{"formula": "MnFe3Co", "sg": "#8", "xc": "MEAM (force field)", "bulk modulus [GPa]": 178}
{"formula": "Hf5Ga3S", "sg": "#193", "xc": "DFT (r2SCAN)", "unscreened plasma energy of free electrons [eV]": 2.59, "least unscreened plasma energy over polarisations [eV]": 2.49, "lowest plasmon [eV]": 18.14, "sunlight absorbed by an opaque piece [%]": 48, "daylight through a 10 nm film [%]": 24, "width of hyperbolic range [eV]": 0.00}
{"formula": "Pd5In7", "sg": "#107", "xc": "SevenNet-l3i5 (machine-learned potential)", "lowest optical phonon at the zone centre (negative if imaginary) [cm⁻¹]": 40.07}
{"formula": "Pb2ClF5", "sg": "#107", "xc": "SevenNet-0 (machine-learned potential)", "remark": "without LO-TO splitting", "highest zone-center phonon [cm⁻¹]": 426}
{"formula": "SrCu3Ga2", "sg": "#63", "xc": "DFT (r2SCAN)", "interband ε2 (0.5 eV)": 83, "interband ε2 (0.75 eV)": 41, "interband ε2 (1 eV)": 34, "interband ε2 (1.25 eV)": 28, "interband ε2 (1.5 eV)": 27, "interband ε2 (2 eV)": 16}
{"formula": "Ca3SnO", "sg": "#194", "case": "interstitial hydrogen atom (H_i)", "xc": "a hydrogen-like model (on r2SCAN's band mass)", "remark": "a hydrogen-like estimate", "defect's acceptor level, above the valence-band top [eV]": 0.01, "defect's deepest level, from the nearer band edge [eV]": 0.01}
{"formula": "NiP2S6", "sg": "#5", "xc": "r2SCAN+rVV10", "energy above hull [meV/atom]": 104, "cohesive energy [eV/atom]": 3.60, "density [g/cm³]": 2.89}
{"formula": "Rb2Rh2USe6", "sg": "#12", "xc": "r2SCAN+rVV10", "magnetic moment [μB per atom]": 0.00}
{"formula": "K2ZrI4Cl2", "sg": "#12", "xc": "r2SCAN+rVV10", "electron density of states mass [m_e]": 3.4, "effective density of conduction states at 300 K [per cm³]": 1.6e+20, "distance to the next conduction band [eV]": 0.31, "hole mass [m_e]": 0.96, "hole density of states mass [m_e]": 1.5, "effective density of valence states at 300 K [per cm³]": 4.4e+19}
{"formula": "(11-20) Li5BaYCdBi2Sb2 surface", "sg": "#156", "xc": "DFT (r2SCAN)", "surface energy [J/m²]": 0.58}
{"formula": "Ag2AuZnGa", "sg": "P21/m", "xc": "DFT (r2SCAN)", "interband ε2 (3 eV)": 9.3, "interband ε2 (5 eV)": 3.8}
{"formula": "gudmundite (FeSbS)", "case": "oxygen on the sulfur site (O_S)", "xc": "r2SCAN with HSE06 band edges", "emission width at 300 K (hole capture at charge 0) [eV]": 0.26}